Calculated properties

According to r²SCAN+SOC, monoclinic In$_{3}$AlSb$_{2}$As$_{2}$ (C2) has a unit cell volume of 481.2 Å³ and a number of formula units Z of 2.
According to DFT (PBEsol), orthorhombic ordered ScAgAl$_{0.75}$Ga$_{0.25}$ (Imm2) has a unit cell volume (24 atoms) of 436.8 Å³ and a volume per atom of 18.20 Å³.
According to DFT (PBE), tetragonal Cr$_{3}$P (I$\bar{4}$2m) has a unit cell volume (32 atoms) of 366.9 Å³.
At the DFT (PBEsol) level, Ti2TaCu3 (Cmmm) shows a unit cell volume (12 atoms) of 166.5 Å³.
At the r2SCAN meta-GGA level, hexagonal HfTaCo$_{6}$Be$_{2}$B$_{2}$ (P6/mmm) shows a unit cell volume of 124.2 Å³, a number of atoms in the cell of 12 and a volume per atom of 10.35 Å³.
At the r2SCAN meta-GGA level, monoclinic Ca$_{2}$MgRhO$_{6}$ (P2$_{1}$/c) shows a unit cell volume of 227.2 Å³ and a number of atoms in the cell of 20.
At the r2SCAN meta-GGA level, monoclinic ordered InAs$_{0.5}$Sb$_{0.5}$ (C2/m) shows a unit cell volume of 409.9 Å³ and a number of atoms in the cell of 16.
According to DFT (PBEsol), orthorhombic CsRbSbF$_{5}$ (Amm2) has a unit cell volume (Z = 4) of 651.1 Å³.
According to DFT (PBEsol), trigonal LaAl$_{2}$Ge$_{2}$ (P$\bar{3}$m1) has a unit cell volume of 110.5 Å³ and a number of atoms in the cell of 5.
According to r2SCAN meta-GGA, monoclinic KNa$_{2}$Al$_{3}$F$_{12}$ (C2/m) has a unit cell volume (Z = 2) of 520.2 Å³ and a volume per atom of 14.45 Å³.
According to r2SCAN meta-GGA, rock-salt SrSe (Fm-3m) has a unit cell volume of 247.4 Å³ and a number of atoms in the cell of 8.
According to r2SCAN meta-GGA, trigonal ScZr$_{2}$W$_{6}$ (P$\bar{3}$m1) has a unit cell volume of 332.5 Å³, a number of atoms in the cell of 18 and a volume per atom of 18.47 Å³.
At the HISS level, TiNiGe half-Heusler shows a unit cell volume (Z = 4) of 173.5 Å³.
According to r2SCAN meta-GGA, monoclinic Na$_{5}$TeO$_{6}$ (C2/m) has a unit cell volume (24 atoms) of 296.9 Å³.
At the r2SCAN meta-GGA level, monoclinic KCu$_{2}$Cl$_{4}$F (P2$_{1}$/m) shows a unit cell volume of 341.8 Å³ and a number of formula units Z of 2.
According to r2SCAN meta-GGA, TaWMo (Fmm2) has a unit cell volume (12 atoms) of 196.6 Å³ and a volume per atom of 16.38 Å³.
According to DFT (PBEsol), orthorhombic Cd$_{3}$ZnTe$_{2}$S$_{2}$ (Cmm2) has a unit cell volume of 442.5 Å³, a number of formula units Z of 2 and a volume per atom of 27.66 Å³.
According to r2SCAN meta-GGA, trigonal Y$_{2}$AsSb (P3m1) has a unit cell volume of 221.2 Å³, a number of formula units Z of 2 and a volume per atom of 27.65 Å³.
At the TM level, tetragonal NbZn$_{2}$ (I4/mmm) (remark: doubtful: the cell isn't fully relaxed) shows a unit cell volume (6 atoms) of 89.18 Å³ and a volume per atom of 14.86 Å³.
According to r²SCAN+U, hexagonal Rb$_{2}$MnVF$_{6}$ (P$\bar{6}$m2) has a unit cell volume of 316.6 Å³ and a number of formula units Z of 2.
According to r²SCAN+rVV10, tetragonal Cs$_{2}$PtI$_{6}$ (I4/mmm) has a unit cell volume of 718.4 Å³ and a number of atoms in the cell of 18.
At the r2SCAN meta-GGA level, cubic Fe$_{2}$MoAl (Fm$\bar{3}$m) shows a unit cell volume (Z = 4) of 207.5 Å³.
According to r2SCAN meta-GGA, trigonal ThPa$_{2}$O$_{6}$ (P$\bar{3}$m1) has a unit cell volume of 125.3 Å³ and a number of atoms in the cell of 9.
According to MACE-MPA-0 (machine-learned potential), orthorhombic CrTi$_{2}$TaC$_{4}$ (Cmmm) has a unit cell volume of 158.4 Å³ and a number of atoms in the cell of 16.
At the vdW-DF3-opt2 level, HfRe3S6Te2 (P3m1) shows a unit cell volume (Z = 1) of 240.7 Å³.
At the r²SCAN+rVV10 level, triclinic C$_{14}$H$_{11}$Br$_{2}$Cu$_{2}$N$_{5}$ (P$\bar{1}$) shows a unit cell volume of 729.0 Å³, a number of formula units Z of 2 and a volume per atom of 10.72 Å³.
At the r²SCAN+rVV10 level, MgZn3Ge4As8 (P1) shows a unit cell volume of 365.1 Å³ and a number of formula units Z of 1.
At the DFT (PBEsol) level, orthorhombic HfTiN (Cmmm) shows a unit cell volume of 162.5 Å³ and a number of formula units Z of 4.
At the r2SCAN meta-GGA level, hexagonal NiBe$_{2}$ (P6$_{3}$/mmc) shows a unit cell volume of 99.12 Å³, a number of formula units Z of 4 and a volume per atom of 8.260 Å³.
At the HSE06 hybrid DFT level, Lu2ZnZrO6 (Cmc21) shows a unit cell volume of 483.6 Å³, a number of atoms in the cell of 40 and a volume per atom of 12.09 Å³.
According to DFT (PBEsol), tetragonal Al$_{2}$SiS (I$\bar{4}$2d) has a unit cell volume of 344.1 Å³ and a number of atoms in the cell of 16.
According to MACE-MPA-0 (machine-learned potential), monoclinic HfTiN$_{2}$O (Cm) has a unit cell volume (Z = 6) of 332.2 Å³ and a volume per atom of 11.07 Å³.